triclinic Ba3Cr2O7 in P-1 by r2SCAN+U => elastic modulus c24 3.5 GPa, elastic modulus c25 -0.1 GPa, elastic modulus c26 5.1 GPa, elastic modulus c34 -1.9 GPa, elastic modulus c35 0.4 GPa, elastic modulus c36 0.5 GPa
tetragonal VBrF2 in P4/mmm by r2SCAN+U => net magnetic moment μ 0.00 μ_B/atom
tetragonal K2NaPO4 in I-4 by r2SCAN meta-GGA => energy above hull (E_hull) 31 meV atom⁻¹, energy of cohesion 4.55 eV atom⁻¹, calculated density 2.64 g cm⁻³
TlAgZrTe3 in P21/m by r2SCAN+rVV10 => unsigned quadrupole coupling constant (QCC) of Zr 17.0 MHz, highest pure quadrupole resonance frequency of zirconium 5.07 MHz
trigonal K3Ag2SnCl9 in P-3m1 by r2SCAN+rVV10 => Re(ε) at 633 nm 3.4, dielectric loss factor ε″ at 633 nm wavelength 1.4
cubic Rb4LiNp3O12 in Im-3m by r2SCAN meta-GGA => net magnetic moment μ 0.00 μ_B/atom
GeAs4Se7 in P-3m1 by r2SCAN+rVV10 => crystal elongation from the Wulff construction 1, degree of flatness of the equilibrium particle shape 1.7, area fraction of the dominant facet family in the Wulff shape 39 %, area-averaged γ of the equilibrium crystal shape (ECS) 0.262 J m-2, formation energy ΔEf for a 5 nm crystallite -0.060 eV atom⁻¹, sphericity of the Wulff shape 0.88
tetragonal CuAl3As2Se2 in P-4m2, Se-on-As antisite defect by HSE06 hybrid DFT (remark: further charges may be stable) => (+/-) transition level above the valence band 1.96 eV, (+/-) transition level below the conduction band 0.07 eV